Simulation summary

Compound & Space group & Functional & Result \\
\hline
triiron aluminide (Fe$_{3}$Al) & P4/mmm & r²SCAN & imaginary part of the interband dielectric function at 3 eV 14; imaginary part of the interband dielectric function at 5 eV 5.9 \\
intermetallic Zr$_{4}$ZnSn & P4/mcc & r²SCAN & imaginary part of the interband dielectric function at 0.5 eV 72; imaginary part of the interband dielectric function at 0.75 eV 48; imaginary part of the interband dielectric function at 1 eV 33; imaginary part of the interband dielectric function at 1.25 eV 24; imaginary part of the interband dielectric function at 1.5 eV 20; imaginary part of the interband dielectric function at 2 eV 19 \\